DFT results

## orthorhombic BaO9Ti4 [Pmmn], Ti interstitial
HSE06 hybrid DFT results
remark: further charges may be stable
emission width at 300 K (hole capture at charge +3): 0.69 eV

## monoclinic Ga2O3, Co at the Ga position, site 4i at 0.34 0 0.19
r2SCAN with HSE06 band edges results
emission width at 300 K (electron capture at charge +1): 0.55 eV

## rhombohedral AlCuP2Se6 [R3], Br at the Se position, site 9b at 0.01 0.35 0.15
r2SCAN+rVV10 with HSE06 band edges results
emission width at 300 K (hole capture at charge -1): 0.27 eV

## orthorhombic InS3Sb [Pnma], Sn at the Sb position
r2SCAN+rVV10 with HSE06 band edges results
remark: further charges may be stable
emission width at 300 K (electron capture at charge 0): 0.37 eV

## trigonal As2O6Sr [P-31m], O monovacancy
r2SCAN with HSE06 band edges results
emission width at 300 K (hole capture at charge +1): 0.84 eV

## rhombohedral Ba3O9Sc4 [R-3m], K at the Ba position, site 6c at 0 0 0.42
r2SCAN with HSE06 band edges results
remark: further charges may be stable
emission width at 300 K (electron capture at charge 0): 0.71 eV

## scheelite-type YVO4 [I41/a], interstitial V
r2SCAN with HSE06 band edges results
emission width at 300 K (electron capture at charge +3): 0.50 eV

## orthorhombic O3SnSr [Cmcm], Ni at the Sn position
r2SCAN with HSE06 band edges results
remark: further charges may be stable
emission width at 300 K (hole capture at charge -1): 0.56 eV

## ferroelectric orthorhombic HfO2, As at the O position, site 4a at 0.13 0.43 0.36
HSE06 hybrid DFT results
remark: further charges may be stable
emission width at 300 K (hole capture at charge -1): 0.61 eV

## monoclinic CuOSbSe2Sr [P2_1/m], vanadium at the Cu position
r2SCAN with HSE06 band edges results
remark: further charges may be stable
emission width at 300 K (hole capture at charge +1): 0.37 eV

## monoclinic CCl2N2Sr2 [C2/m], La at the Sr position
r2SCAN with HSE06 band edges results
emission width at 300 K (hole capture at charge -1): 0.79 eV

## tetragonal BaLa2S5Zn [I4/mcm], S monovacancy, site 4c at 0 0 0
r2SCAN with HSE06 band edges results
remark: further charges may be stable
emission width at 300 K (hole capture at charge +1): 0.27 eV

## X2-Y2SiO5 [C2/c], Mg on Y's site, site 8f at 0.14 0.12 0.84
r2SCAN with HSE06 band edges results
remark: further charges may be stable
emission width at 300 K (electron capture at charge 0): 0.75 eV

## Li4TaNb3O12 [R3], Cr on Li's site, site 3a at 0 0 0.5
HSE06 hybrid DFT results
remark: further charges may be stable
emission width at 300 K (electron capture at charge +3): 0.75 eV

## tetragonal As2GeMg [I-42d], Ge interstitial
r2SCAN with HSE06 band edges results
remark: further charges may be stable
emission width at 300 K (electron capture at charge +2): 0.31 eV

## orthorhombic I4Na2Pb [Cmmm], Eu at the Na position
r2SCAN+rVV10 with HSE06 band edges results
emission width at 300 K (hole capture at charge -1): 0.43 eV

## Cs2ZrF6 [P-3m1], F vacancy
r2SCAN with HSE06 band edges results
emission width at 300 K (hole capture at charge 0): 0.75 eV

## rhombohedral Al3B4HoO12 [R32], F at the O position, site 9e at 0.85 0 0.5
r2SCAN with HSE06 band edges results
emission width at 300 K (hole capture at charge 0): 1.16 eV

## tetragonal ordered Ge0.5Si0.5S2 [I-4], Al at the Ge position
r2SCAN with HSE06 band edges results
remark: further charges may be stable
emission width at 300 K (electron capture at charge 0): 0.44 eV

## orthorhombic B5IMg8N10 [Imma], Be at the B position, site 8h at 0 0.11 0.1
r2SCAN with HSE06 band edges results
remark: further charges may be stable
emission width at 300 K (electron capture at charge 0): 0.50 eV

## GeO [Pca21], Mg on Ge's site
r2SCAN+rVV10 with HSE06 band edges results
emission width at 300 K (hole capture at charge -1): 0.42 eV

## cubic F3Sc, Al at the Sc position
r2SCAN with HSE06 band edges results
emission width at 300 K (electron capture at charge +1): 1.04 eV

## skippenite (Bi2TeSe2) [R-3m], Ni on Bi's site
r2SCAN+rVV10 with HSE06 band edges results
remark: further charges may be stable
emission width at 300 K (electron capture at charge +1): 0.30 eV

## sanbornite (BaO5Si2), As at the Si position
r2SCAN with HSE06 band edges results
emission width at 300 K (hole capture at charge -1): 0.78 eV